Simulation summary

Task: estimate the r²SCAN, of the electrons alone, at long wavelengths result for Zn$_2$Ti$_3$O$_8$ (space group R$\bar{3}$m, rhombohedral).
Answer: refractive index 2.316 and linear birefringence 0.466

Task: estimate the r²SCAN with spin-orbit coupling result for Ti3PdPt2Sn3 (space group P3m1).
Answer: valence-band-edge spin splitting calculated with r²SCAN 0.000 meV, r²SCAN spin-splitting energy ΔE at the CBM 20 meV, Rashba parameter at the conduction band minimum (r2SCAN) 0.22 eV Å, single-axis share of the spin texture at the conduction band minimum in r²SCAN 51 % and overall proportion of CBM spin polarization along one axis from r2SCAN 33 %

Task: estimate the a symmetry test for polarity (on r²SCAN+rVV10's structure) result for α-PbO.
Answer: intrinsic coercive field 0.0 MV/cm

Q: What does r²SCAN with independent particles and HSE06's gap, at 589 nm give for SrCa$_2$H$_4$Te (space group P4/mmm, tetragonal) (gap: HSE06, wavelength: 589, thickness: 500)?
A: The sub-direct-gap refractive index n(589 nm) is 2.36 and the Δn at 589 nm (for hν < direct E$_g$) is 0.003.

Q: What does r²SCAN+rVV10 give for CsCuThTe$_3$ (space group Cmcm, orthorhombic)?
A: The V/N is 35.9 A^3/atom.

Q: What does PBE+D3 give for In2Al3As3P2 (space group Imm2)?
A: The calculated bandgap energy is 1.03 eV.

Q: What does r²SCAN+U give for Zn$_2$Mn$_3$O$_8$ (space group C2/m, monoclinic)?
A: The calculated density is 5.29 g/cc.
In the lab, Zn2Mn3O8 (ordered spinel) shows a density of 5.06 g/cm³ (X-ray density).

Q: What does r²SCAN+rVV10 give for TlAu3Se2 (space group P21/m)?
A: The V/N is 25.9 A^3/atom.

Q: What does VASP (PBEsol) give for CuInSe$_2$ with Mg impurities at 10^18 cm⁻³, obtained under growth conditions of T = 400 °C, anion share 1 and Cu share 1?
A: The acceptor ionisation energy is 0.0386 eV and the dopant supersaturation is -0.375 eV.

Task: estimate the r2SCAN result for Cs$_6$Gd$_4$O$_9$ (space group P$\bar{3}$, trigonal).
Answer: calculated density 5.77 g/cc, energy above the lowest-energy combination of other phases 53 meV atom⁻¹ and atomization energy per atom 4.90 eV atom⁻¹

Task: estimate the PBEsol result for AuCu3-type ThSn$_3$ (space group Pm$\bar{3}$m, cubic).
Answer: calculated density 9.48 g/cc and DOS(E$_F$) 0.73 per eV per atom
When it is measured, the density is 9.3 g/cm³ (L12, 298 K, X-ray powder diffraction).

Task: estimate the PBEsol+DMFT at 600 K with a fixed double counting result for tetragonal Mn2Sb (space group P4/nmm) (double counting: fixed, kelvin: 600).
Answer: DMFT magnetic-ion character of the band-edge states (lesser of the two edge values, 0 if there is no gap or a broad band defines it) 0.0 %

Task: estimate the PBE result for Pb(IO$_3$)$_2$ (space group C2/c, monoclinic).
Answer: calculated density 5.57 g/cc, energy above the lowest-energy combination of other phases -120 meV atom⁻¹ and atomization energy per atom 3.25 eV atom⁻¹
In the lab, Pb(IO3)2 (orthorhombic, Pbcn) shows a density of 6.5 g/cm³ (298 K).

Q: What does PBE give for Hf$_2$CN (space group C2/m, monoclinic) (C2/m ordering)?
A: The V/N is 12.2 A^3/atom.

Q: What does the RPA on the volume (on PBEsol's orbitals) give for NaVSiO5 (space group Cc)?
A: The RPA equilibrium volume is 11.28 A^3/atom.

Q: What does r2SCAN give for MgMn$_2$Cr$_2$O$_8$ (space group C2/m, monoclinic)?
A: The calculated E$_g$ (direct) is 1.09 eV.

Q: What does r²SCAN+rVV10 give for LiOsWO6 (space group Pbcn)?
A: The V/N is 10.6 A^3/atom.

Task: estimate the r2SCAN result for CuMn$_7$O$_{12}$ (space group Im$\bar{3}$, cubic).
Answer: ΔH$_f$ -1.87 eV atom⁻¹

Task: estimate the r2SCAN result for Na$_2$MnO$_4$ (space group Fd$\bar{3}$m, cubic).
Answer: calculated density 3.21 g/cc, energy above the lowest-energy combination of other phases 29 meV atom⁻¹, atomization energy per atom 4.10 eV atom⁻¹ and DOS(E$_F$) 0.22 per eV per atom

Task: estimate the r²SCAN+U+rVV10 result for CoVI$_5$ (space group P$\bar{1}$, triclinic).
Answer: maximum local moment m$_{max}$ 2.60 Bohr magnetons, net magnetization 0.00 T and energy advantage of parallel spin alignment over the best alternative arrangement -3 meV per magnetic atom

Q: What does PBEsol give for ZnTe (+3% uniaxial strain parallel to [111])?
A: The calculated direct band gap is 1.080 eV.
Measurements on unstrained ZnTe (F-43m) find a band gap of 2.2 eV (approximate).

Q: What does PBEsol give for rock-salt MgSe (space group Fm-3m)?
A: The V/N is 20.2 A^3/atom.

Q: What does r2SCAN give for AgInGeSe$_4$ (space group Pnma, orthorhombic)?
A: The ΔH$_f$ is -0.36 eV atom⁻¹.

Task: estimate the HSE06 result for AuCl (space group Ibam).
Answer: calculated E$_g$ (direct) 3.43 eV